First-principles data

r²SCAN run on La6Rh2N (lanthanum rhodium nitride) (space group P21/c) finished: unit cell volume = 502.9 Å³, number of formula units Z = 2
rVV10 run on NbSnSe3Te (space group P3m1) finished: unit cell volume (Z = 1) = 155.6 Å³
r²SCAN+SOC run on Y3Hf2ZrP6 (yttrium hafnium zirconium phosphide) (space group C2/m) finished: unit cell volume (Z = 2) = 484.0 Å³, volume per atom = 20.16 Å³
rigid-ion Morse (force field) run on Al2O3 (space group R3m) finished: unit cell volume (hexagonal axes) = 131.8 Å³, number of atoms in the cell = 15
HSE06 run on AgAl2S4 (space group P-42m) finished: unit cell volume = 155.2 Å³, number of atoms in the cell = 7
r²SCAN+rVV10 run on beta-AsCrO4 finished: unit cell volume (24 atoms) = 264.7 Å³, volume per atom = 11.03 Å³
PBEsol run on K2LaYO4 (potassium lanthanum yttrium oxide) (space group P2/m) finished: unit cell volume = 135.8 Å³, number of formula units Z = 1
r²SCAN run on Li6LaAs3 (lithium lanthanum arsenide) (space group P31m) finished: unit cell volume (20 atoms) = 361.2 Å³
MACE-MPA-0 (machine-learned potential) run on Sc-Pt-Ga compound ScPtGa (space group P63/mmc) finished: unit cell volume (6 atoms) = 103.8 Å³
rVV10 run on YAuSTe (space group R-3m) finished: unit cell volume (hexagonal axes, 24 atoms) = 660.3 Å³
PBE+D3(BJ) run on ZrMoPBr (space group Pmm2) finished: unit cell volume (4 atoms) = 73.83 Å³, volume per atom = 18.46 Å³
r²SCAN+rVV10 run on NaCuTe (sodium copper telluride) (space group Pnma) finished: unit cell volume (12 atoms) = 256.8 Å³